| Crystal | Space group | Theory | Result |
|---|---|---|---|
| Be1 I4 In1 Rb1 | P21/m, No. 11 | r2SCAN+rVV10 | quadrupole coupling size (Be) 0.073 MHz; highest NQR line (Be) 0.040 MHz; field gradient Vzz (In) 3.63 ×10²¹ V/m²; field gradient's asymmetry (In) 0.67; quadrupole coupling size (In) 67.8 MHz; highest NQR line (In) 10.9 MHz |
| LaRh2GaGe | I4mm | r2SCAN | quadrupole coupling size (Ge) 20.0 MHz; highest NQR line (Ge) 3.33 MHz |
| CaCu9Zn2 | I41/amd | r2SCAN | quadrupole coupling size (Zn) 6.54 MHz; highest NQR line (Zn) 1.77 MHz |
| Al1 Ba2 Mg1 Te5 | Cmc21, No. 36 | r2SCAN+rVV10 | quadrupole coupling size (Al) 3.18 MHz; highest NQR line (Al) 0.933 MHz |
| Cs2 Na2 Np1 Te4 | C2/m, No. 12 | r2SCAN+rVV10 | quadrupole coupling size (Na) 0.543 MHz; highest NQR line (Na) 0.272 MHz |
| As1 Bi1 Ga1 O6 | P-31c, No. 163 | r2SCAN | quadrupole coupling size (Ga) 12.9 MHz; highest NQR line (Ga) 6.47 MHz; field gradient Vzz (As) 1.76 ×10²¹ V/m²; field gradient's asymmetry (As) 0.00; quadrupole coupling size (As) 13.2 MHz; highest NQR line (As) 6.61 MHz |
| PdCu2Au | I4/mmm | r2SCAN | quadrupole coupling size (Cu) 4.30 MHz; highest NQR line (Cu) 2.15 MHz |
| Cu2 Dy1 O2 Se2 Tb1 | P4mm, No. 99 | r2SCAN | quadrupole coupling size (O) 0.547 MHz; highest NQR line (O) 0.163 MHz |